Calculated properties

r²SCAN gives tetragonal W9B4P4 (space group P-4m2, no. 115) a unit cell volume of 214.4 Å³, a number of atoms in the cell of 17 and a volume per atom of 12.61 Å³. GGA-PBEsol gives W (tungsten) a unit cell volume of 31.36 Å³ and a number of atoms in the cell of 2. GGA-PBEsol gives MgRhNi2C (space group P4/mmm) a unit cell volume of 57.39 Å³ and a number of atoms in the cell of 5. r2SCAN+D4 predicts that NbMo7AsSe (space group P4mm) has a unit cell volume (Z = 1) of 167.0 Å³. r²SCAN predicts that tetragonal PdPt9Cu2 (space group P4/mmm, no. 123) has a unit cell volume (Z = 1) of 175.9 Å³. GGA-PBEsol predicts that monoclinic LiInW2O8 (lithium indium tungstate) (space group C2/c, no. 15) has a unit cell volume (Z = 4) of 554.1 Å³. r²SCAN predicts that monoclinic CsAuGa (space group P21/c, no. 14) has a unit cell volume of 469.4 Å³, a number of formula units Z of 4 and a volume per atom of 39.12 Å³. GGA-PBEsol gives monoclinic GaInO3 (space group Cm, no. 8) a unit cell volume (Z = 4) of 239.7 Å³. vdW-DF-C09 gives tetragonal PtNi2Al (space group I-4m2, no. 119) a unit cell volume (Z = 2) of 99.28 Å³. r²SCAN gives wurtzite indium antimonide (space group P63mc, no. 186) a unit cell volume of 140.9 Å³, a number of formula units Z of 2 and a volume per atom of 35.22 Å³. PBEsol+U+D4 gives CaCu2SiS4 (space group I-42m) a unit cell volume (Z = 2) of 302.1 Å³. r²SCAN predicts that triclinic Cu8Ga7WO16 (space group P1, no. 1) has a unit cell volume (Z = 1) of 375.7 Å³. r2SCAN+rVV10 predicts that monoclinic Rb3U2PuTe6 (space group C2/m, no. 12) has a unit cell volume of 930.2 Å³ and a number of formula units Z of 2. GGA-PBEsol predicts that monoclinic Rb3NaAu2Sb2 (space group Pm, no. 6) has a unit cell volume of 269.4 Å³, a number of formula units Z of 1 and a volume per atom of 33.68 Å³. r²SCAN predicts that triclinic Mg2Hg4Se5S (space group P1, no. 1) has a unit cell volume (Z = 1) of 333.4 Å³ and a volume per atom of 27.78 Å³. SevenNet-l3i5 (machine-learned potential) predicts that InZrPd2 (space group P4/mmm) has a unit cell volume (4 atoms) of 75.92 Å³.